Computed values

| crystal | space group | method | remark | result |
|---|---|---|---|---|
| tetragonal MgAs4 | P4_12_12, #92 | r²SCAN+rVV10 | - | total magnetic moment 0.00 μB per formula unit |
| monoclinic CuSiO3 | Cm, #8 | PBE+D3 | another spin order may be lower | total magnetic moment per formula unit 0.70 μ_B |
| AgAlS2 | P3m1 | r²SCAN+rVV10 | - | total spin moment 0.00 μB per formula unit |
| K3Pu(PO4)2 | P21/m | r2SCAN | - | total magnetic moment 5.00 μB/formula unit |
| Zr3N4 | Fd-3m | PBE | - | magnetic moment per formula unit 0.00 μB |
| rhombohedral CoVN2 | R-3m, #166 | PBE | another spin order may be lower | net moment 1.73 μB/formula unit |
| α-CsCl | Pm-3m, #221 | PBE0 | - | total magnetic moment 0.00 μB/formula unit |
| orthorhombic Nb2ON2F | Cmmm, #65 | r2SCAN | - | net magnetic moment 0.00 μB/formula unit |
| orthorhombic PtIr2O6 | Pmn2_1, #31 | r2SCAN | the magnetic order is undecided | total magnetic moment per formula unit 0.30 μ_B |
| rhombohedral TlMgF3 | R-3m, #166 | r2SCAN | - | magnetic moment 0.00 μB/formula unit |
| rhombohedral Co3Sn2AgIn2 | R3m, #160 | r2SCAN | another spin order may be lower | net moment per formula unit 3.23 μB |
| tetragonal Pb2MgBr2F4 | P4mm, #99 | r²SCAN+rVV10 | - | total spin moment 0.00 μB per formula unit |
| trigonal Pd3P2S8 | P-3m1, #164 | r²SCAN+rVV10 | - | total spin moment per formula unit 0.00 μB |
| orthorhombic MgBeTe2 | Pna2_1, #33 | r²SCAN+rVV10 | - | total spin moment 0.00 μB per formula unit |
| trigonal Hg2Mn2SeTe3 | P3m1, #156 | HSE06 | another spin order may be lower | net moment per formula unit 10.00 μB |
| orthorhombic KNaAg2O4 | Pmmn, #59 | r2SCAN | - | net moment 0.00 μB/formula unit |